We ran r2SCAN on Ba₃Ag₂Sn₂ in C2/m, monoclinic (remark: metallic, and in good metals electrons carry most of the heat) and found that its Pugh's ratio B/G is 2.19, its longitudinal sound velocity vL is 2.94 km s⁻¹, its transverse wave speed cT is 1.57 km s⁻¹, its Debye-averaged speed of sound is 1.75 km s⁻¹, its Debye temperature θD is 158 K and its minimal lattice thermal conductivity (k_min) is 0.31 W/mK.

We ran r2SCAN on Zr₂RuPtBi₂ in I-42d, tetragonal and found that its Pugh's ratio B/G is 2.42, its longitudinal sound velocity vL is 4.34 km s⁻¹, its transverse wave speed cT is 2.24 km s⁻¹, its Debye-averaged speed of sound is 2.51 km s⁻¹, its Debye temperature θD is 265 K and its minimal lattice thermal conductivity (k_min) is 0.62 W/mK.

We ran r2SCAN on Ta₂NiSi₂ in C2/m, monoclinic (remark: metallic, and in good metals electrons carry most of the heat) and found that its Pugh's ratio B/G is 1.91, its longitudinal sound velocity vL is 5.89 km s⁻¹, its transverse wave speed cT is 3.27 km s⁻¹, its Debye-averaged speed of sound is 3.64 km s⁻¹, its Debye temperature θD is 450 K and its minimal lattice thermal conductivity (k_min) is 1.2 W/mK.

We ran r2SCAN on La2Ir4InAs3 in P-4m2 (remark: metallic, and in good metals electrons carry most of the heat) and found that its Pugh's ratio B/G is 3.03, its longitudinal sound velocity vL is 4.31 km s⁻¹, its transverse wave speed cT is 2.06 km s⁻¹, its Debye-averaged speed of sound is 2.32 km s⁻¹, its Debye temperature θD is 257 K and its minimal lattice thermal conductivity (k_min) is 0.65 W/mK.

We ran r2SCAN on YPtCuAl₂ in I4mm, tetragonal (remark: metallic, and in good metals electrons carry most of the heat) and found that its Pugh's ratio B/G is 3.55, its longitudinal sound velocity vL is 4.63 km s⁻¹, its transverse wave speed cT is 2.10 km s⁻¹, its Debye-averaged speed of sound is 2.36 km s⁻¹, its Debye temperature θD is 270 K and its minimal lattice thermal conductivity (k_min) is 0.72 W/mK.

When Y₂PtAu in P2₁/m, monoclinic is calculated with r2SCAN (remark: metallic, and in good metals electrons carry most of the heat), the Pugh's ratio B/G is 3.39, the longitudinal sound velocity vL is 3.68 km s⁻¹, the transverse wave speed cT is 1.69 km s⁻¹, the Debye-averaged speed of sound is 1.91 km s⁻¹, the Debye temperature θD is 200 K and the minimal lattice thermal conductivity (k_min) is 0.49 W/mK.

When YAg2Ga2 in I4/mmm is calculated with r2SCAN (remark: metallic, and in good metals electrons carry most of the heat), the Pugh's ratio B/G is 2.95, the longitudinal sound velocity vL is 4.18 km s⁻¹, the transverse wave speed cT is 2.02 km s⁻¹, the Debye-averaged speed of sound is 2.27 km s⁻¹, the Debye temperature θD is 251 K and the minimal lattice thermal conductivity (k_min) is 0.63 W/mK.

We ran r2SCAN on Sr8CuGa2 in C2/m (remark: metallic, and in good metals electrons carry most of the heat) and found that its Pugh's ratio B/G is 1.64, its longitudinal sound velocity vL is 3.03 km s⁻¹, its transverse wave speed cT is 1.76 km s⁻¹, its Debye-averaged speed of sound is 1.95 km s⁻¹, its Debye temperature θD is 173 K and its minimal lattice thermal conductivity (k_min) is 0.32 W/mK.

We ran r2SCAN on ScPdCuIn in F-43m, cubic (remark: metallic, and in good metals electrons carry most of the heat) and found that its Pugh's ratio B/G is 2.89, its longitudinal sound velocity vL is 4.64 km s⁻¹, its transverse wave speed cT is 2.26 km s⁻¹, its Debye-averaged speed of sound is 2.53 km s⁻¹, its Debye temperature θD is 294 K and its minimal lattice thermal conductivity (k_min) is 0.77 W/mK.

We ran r2SCAN on K₂MoH₇ in C2/c, monoclinic and found that its Pugh's ratio B/G is 1.54, its longitudinal sound velocity vL is 5.20 km s⁻¹, its transverse wave speed cT is 3.07 km s⁻¹, its Debye-averaged speed of sound is 3.40 km s⁻¹, its Debye temperature θD is 455 K and its minimal lattice thermal conductivity (k_min) is 1.3 W/mK.

We ran r2SCAN on CaAgSe₂ in P4/mmm, tetragonal (remark: metallic, and in good metals electrons carry most of the heat) and found that its Pugh's ratio B/G is 2.28, its longitudinal sound velocity vL is 4.16 km s⁻¹, its transverse wave speed cT is 2.19 km s⁻¹, its Debye-averaged speed of sound is 2.45 km s⁻¹, its Debye temperature θD is 254 K and its minimal lattice thermal conductivity (k_min) is 0.58 W/mK.

When Fe₃Te₄ in R-3, rhombohedral is calculated with r2SCAN (remark: metallic, and in good metals electrons carry most of the heat), the Pugh's ratio B/G is 3.92, the longitudinal sound velocity vL is 2.61 km s⁻¹, the transverse wave speed cT is 1.14 km s⁻¹, the Debye-averaged speed of sound is 1.29 km s⁻¹, the Debye temperature θD is 134 K and the minimal lattice thermal conductivity (k_min) is 0.33 W/mK.

When HfZr₃In₂C₂ in P3m1, trigonal is calculated with r2SCAN (remark: metallic, and in good metals electrons carry most of the heat), the Pugh's ratio B/G is 1.40, the longitudinal sound velocity vL is 5.60 km s⁻¹, the transverse wave speed cT is 3.38 km s⁻¹, the Debye-averaged speed of sound is 3.74 km s⁻¹, the Debye temperature θD is 423 K and the minimal lattice thermal conductivity (k_min) is 0.99 W/mK.

When Pd₇ZnSb₂ in I4/mmm, tetragonal is calculated with r2SCAN (remark: metallic, and in good metals electrons carry most of the heat), the Pugh's ratio B/G is 3.54, the longitudinal sound velocity vL is 4.43 km s⁻¹, the transverse wave speed cT is 2.01 km s⁻¹, the Debye-averaged speed of sound is 2.26 km s⁻¹, the Debye temperature θD is 260 K and the minimal lattice thermal conductivity (k_min) is 0.70 W/mK.

We ran r2SCAN on Sc₆Ru₅Au in Immm, orthorhombic (remark: metallic, and in good metals electrons carry most of the heat) and found that its Pugh's ratio B/G is 2.36, its longitudinal sound velocity vL is 5.34 km s⁻¹, its transverse wave speed cT is 2.78 km s⁻¹, its Debye-averaged speed of sound is 3.11 km s⁻¹, its Debye temperature θD is 362 K and its minimal lattice thermal conductivity (k_min) is 0.93 W/mK.

When Mo₉O₂₆ in P2/c, monoclinic is calculated with r2SCAN+U, the Pugh's ratio B/G is 1.98, the longitudinal sound velocity vL is 6.24 km s⁻¹, the transverse wave speed cT is 3.43 km s⁻¹, the Debye-averaged speed of sound is 3.82 km s⁻¹, the Debye temperature θD is 468 K and the minimal lattice thermal conductivity (k_min) is 1.2 W/mK.